DFT results

Task: estimate the PBEsol result for GeNi3RuSi3 [Pm].
Answer: conventional cell volume 100.3 Å³, number of formula units Z 1 and volume per atom 12.54 Å³

Q: What does HSE06 give for Ni3N [P6322]?
A: The unit cell volume is 76.54 Å³ and the number of formula units Z is 2.

Task: estimate the r2SCAN result for Ni5Pt3 [Immm].
Answer: conventional cell volume 199.8 Å³ and number of atoms in the cell 16

Task: estimate the PBEsol result for wurtz-stannite CZSiS.
Answer: volume of the conventional unit cell (16 atoms) 282.7 Å³

Q: What does HSE06 give for Cu2In3Bi2 [C2/m]?
A: The unit cell volume (14 atoms) is 328.8 Å³.

Task: estimate the r2SCAN result for Mo3Ir [Pm-3n].
Answer: cell volume V (Z = 2) 122.6 Å³ and volume per atom 15.32 Å³

Q: What does PBE give for lead bromoiodide [I4/m]?
A: The volume of the conventional unit cell is 1178 Å³ and the number of atoms in the cell is 24.

Task: estimate the PBE result for Si5C2Ge3 [I-4m2].
Answer: volume of the unit cell 331.2 Å³ and number of formula units Z 2

Q: What does HSE06 give for zinc monoxide [I-43m]?
A: The unit cell volume (16 atoms) is 239.4 Å³ and the volume per atom is 14.96 Å³.

Task: estimate the r2SCAN result for TiGaSi [Cmcm].
Answer: cell volume V 179.3 Å³ and number of atoms in the cell 12

Task: estimate the r2SCAN+SOC result for KPb2RbS3 [Cm].
Answer: cell volume V (14 atoms) 458.8 Å³

Task: estimate the HSE06 result for AuPd2V [Fmmm].
Answer: unit cell volume (16 atoms) 248.4 Å³ and volume per atom 15.52 Å³

Task: estimate the PBEsol result for AgHg2InY4 [R-3m].
Answer: conventional cell volume (hexagonal axes, 24 atoms) 588.4 Å³

Q: What does PET-MAD-S 1.6 (machine-learned potential) give for ordered WGe0.75Si1.25 [Cm]?
A: The conventional cell volume is 335.6 Å³, the number of atoms in the cell is 24 and the volume per atom is 13.98 Å³.

Q: What does r2SCAN+rVV10 give for CoGe4Hf2TiV4 [Amm2]?
A: The volume of the conventional unit cell (Z = 2) is 369.3 Å³.

Task: estimate the r2SCAN result for CuF4O2Sr3 [P4/mmm].
Answer: unit cell volume 148.2 Å³ and number of atoms in the cell 10

Task: estimate the r2SCAN result for B6Co6Fe6La [R-3m].
Answer: cell volume (hexagonal axes) 592.8 Å³, number of atoms in the cell 57 and volume per atom 10.40 Å³

Q: What does HSE06 give for Rb2KNa3F6 [C2]?
A: The cell volume is 428.3 Å³ and the number of atoms in the cell is 24.

Task: estimate the PET-OMat-S (machine-learned potential) result for dinickel nitride [P42/mnm].
Answer: unit cell volume 58.84 Å³ and number of atoms in the cell 6

Q: What does LDA give for hcp In [P63/mmc]?
A: The cell volume (2 atoms) is 49.29 Å³.

Task: estimate the r2SCAN result for Ga4HfW [F-43m].
Answer: cell volume 374.0 Å³ and number of formula units Z 4

Q: What does HSE06 give for Zn2SnGeAs4 [C2]?
A: The unit cell volume (16 atoms) is 384.0 Å³.

Task: estimate the rev-vdW-DF2 result for Ge3SSe3Te2 [P3m1].
Answer: unit cell volume (9 atoms) 213.7 Å³

Task: estimate the rVV10 result for alpha-niobium(IV) oxide.
Answer: cell volume V (96 atoms) 1165 Å³ and volume per atom 12.14 Å³

Task: estimate the PET-MAD-S 1.6 (machine-learned potential) result for GaNNb3 [Cmcm].
Answer: conventional cell volume (20 atoms) 288.7 Å³ and volume per atom 14.43 Å³

Task: estimate the LDA result for AlGaN2 [P4/nmm].
Answer: conventional cell volume 70.09 Å³ and number of formula units Z 2

Task: estimate the r2SCAN+D3(BJ)-ATM result for AuO2Sr [R-3m].
Answer: unit cell volume (hexagonal axes) 236.1 Å³, number of atoms in the cell 12 and volume per atom 19.67 Å³

Task: estimate the MACE-MPA-0 (machine-learned potential) result for CuInMgS2Te [Cm].
Answer: cell volume (12 atoms) 304.9 Å³

Task: estimate the r2SCAN result for LaO6Ta3 [P6322].
Answer: volume of the unit cell (Z = 2) 271.2 Å³ and volume per atom 13.56 Å³

Task: estimate the r2SCAN result for V5Te4 [C2/m].
Answer: cell volume V (18 atoms) 403.9 Å³

Task: estimate the r2SCAN+rVV10 result for MgZrTe3 [P2/m].
Answer: unit cell volume 583.4 Å³ and number of formula units Z 4

Q: What does HSE06 give for Cl4KPdRb [Pmmm]?
A: The volume of the conventional unit cell (7 atoms) is 225.1 Å³.